Simulation summary

compound  symmetry  theory  remark  result  observed
PbHg2Cl6  P-1  r2SCAN+rVV10  -  energy above the convex hull 50 meV per atom; atomisation energy per atom 2.39 eV atom⁻¹; theoretical density 5.41 g/cm³; ΔE_f with SOC -0.962 eV atom⁻¹  -
zinc orthovanadate  C2/c  r2SCAN  -  energy above the convex hull 3 meV per atom; atomisation energy per atom 4.95 eV atom⁻¹; theoretical density 4.45 g/cm³  Zn3V2O8 (Cmce): density = 5000 kg/m³
Fr2UO2S2  C2/m  r2SCAN+rVV10  -  energy above the convex hull 0.0 meV per atom; theoretical density 6.58 g/cm³; ΔE_f with SOC -2.302 eV atom⁻¹  -
GaAl2VO6  R3  r2SCAN+U  -  energy above the convex hull 38 meV per atom; theoretical density 4.89 g/cm³  -
Na3Dy3PaS8  R-3m  r2SCAN  4f levels left out  energy above the convex hull 20 meV per atom; theoretical density 4.73 g/cm³; total moment (4f moments not included) 1 μB per formula unit; ΔE_f with SOC -2.069 eV atom⁻¹  -
strontium magnesium tantalate  P-3m1  r2SCAN  -  energy above the convex hull 10 meV per atom; atomisation energy per atom 6.55 eV atom⁻¹; theoretical density 6.84 g/cm³; ΔE_f with SOC -3.306 eV atom⁻¹  -
V3SeI3Br4  P1  r2SCAN+U+rVV10  -  energy above the convex hull 70 meV per atom; theoretical density 4.90 g/cm³; ΔE_f with SOC -0.795 eV atom⁻¹  -
C10H6AgNO2  P-1  r2SCAN+rVV10  -  energy above the convex hull 229 meV per atom; atomisation energy per atom 5.39 eV atom⁻¹; theoretical density 2.32 g/cm³  -
NpTiCl6  C2/m  r2SCAN+U+rVV10  -  energy above the convex hull 93 meV per atom; theoretical density 3.90 g/cm³; ΔE_f with SOC -2.052 eV atom⁻¹  -
LiTiV2O6  P1  r2SCAN+U  -  energy above the convex hull 31 meV per atom; theoretical density 4.24 g/cm³  -
bismuth indate  Pnma  r2SCAN  -  energy above the convex hull 36 meV per atom; atomisation energy per atom 4.17 eV atom⁻¹; theoretical density 8.99 g/cm³; ΔE_f with SOC -1.437 eV atom⁻¹  -
K6YbI8  Fm-3m  r2SCAN+rVV10  -  energy above the convex hull 11 meV per atom; atomisation energy per atom 2.99 eV atom⁻¹; theoretical density 3.51 g/cm³; ΔE_f with SOC -1.670 eV atom⁻¹  -
Nd3CoGaSe7  P6_3  r2SCAN  4f levels left out  energy above the convex hull 12 meV per atom; theoretical density 6.19 g/cm³; total moment (4f moments not included) 0.00 μB per formula unit  -
cadmium(II) oxide  F-43m  r2SCAN  -  energy above the convex hull 93 meV per atom; atomisation energy per atom 3.12 eV atom⁻¹; theoretical density 6.54 g/cm³  CdO (Fm-3m): cohesive energy = 148 kcal/mol, or 3.209 eV per atom; CdO (rock-salt, Fm-3m): density = 8.2 g/cm³
CaSn2Se3  P-3m1  r2SCAN+rVV10  -  energy above the convex hull 69 meV per atom; atomisation energy per atom 3.90 eV atom⁻¹; theoretical density 5.29 g/cm³; ΔE_f with SOC -1.020 eV atom⁻¹  -
Mg3TeO6  R3  r2SCAN  -  energy above the convex hull 10 meV per atom; atomisation energy per atom 4.77 eV atom⁻¹; theoretical density 4.65 g/cm³; ΔE_f with SOC -2.319 eV atom⁻¹  Mg3TeO6 (rhombohedral Mg3TeO6 type, R-3): density = 4.47 g/cm³ (X-ray density)